Ba3 Cu4 Pb1 Te8 [I4mm, tetragonal] / DFT-r2SCAN / unit cell volume (Z = 2) 981.9 Å³